At the LDA level, NaBiO2 (#194) shows a volume of the conventional unit cell (Z = 2) of 148.2 Å³.
According to HSE06, Sc2NiAl3 (#166) has a unit cell volume (hexagonal axes) of 300.6 Å³, a number of atoms in the cell of 18 and a volume per atom of 16.70 Å³.
At the r²SCAN level, Rb2KCmF6 (P21/c) shows a unit cell volume (20 atoms) of 413.4 Å³ and a volume per atom of 20.67 Å³.
At the r2SCAN+rVV10 level, RbAuAs2 (#64) shows a unit cell volume (Z = 8) of 881.6 Å³ and a volume per atom of 27.55 Å³.
According to GGA-PBEsol, Pt (#194) has a volume of the unit cell of 60.21 Å³ and a number of atoms in the cell of 4.
At the r²SCAN level, Ba2CuAu (#194) shows a cell volume (Z = 2) of 306.5 Å³.
According to GGA-PBEsol, Y4Sb2S3 (P-6m2) has a unit cell volume of 238.6 Å³ and a number of atoms in the cell of 9.
According to GGA-PBEsol, In2Ga3N2Sb3 (#160) has a unit-cell volume (hexagonal axes) of 690.0 Å³, a number of formula units Z of 3 and a volume per atom of 23.00 Å³.